DFT results

AgZn2Al [R-3m] | r2SCAN | L*: 93 | a*: -1 | CIE b*: 1 | colour coordinate C* (CIELAB): 1
hexagonal PdSb2Y2 [P6_3mc] | r2SCAN+rVV10 | L*: 73 | a*: 1 | CIE b*: 4 | colour coordinate C* (CIELAB): 4
orthorhombic AgCa5Pd6 [Immm] | r2SCAN | L*: 81 | a*: -2 | CIE b*: 19 | colour coordinate C* (CIELAB): 19
RuPd [P4/nmm] | r2SCAN | L*: 90 | a*: 0.00 | CIE b*: 3 | colour coordinate C* (CIELAB): 3
L12 ZrPt3 [Pm-3m] | r2SCAN | L*: 80 | a*: 3 | CIE b*: -3 | colour coordinate C* (CIELAB): 4
monoclinic NiPSn [P2_1/c] | r2SCAN | L*: 81 | a*: 1 | CIE b*: 1 | colour coordinate C* (CIELAB): 1
Hf10Ge7 [P-31m] | r2SCAN | L*: 73 | a*: 2 | CIE b*: 0.00 | colour coordinate C* (CIELAB): 2
orthorhombic CuP3Si2 [Imm2] | r2SCAN | L*: 69 | a*: -1 | CIE b*: -5 | colour coordinate C* (CIELAB): 5